First-principles data

ordered Hf0.25Ti0.75H2 [#139] was studied in DFT (LDA), where its unit-cell volume equals 173.9 Å³ and its number of atoms in the cell equals 24.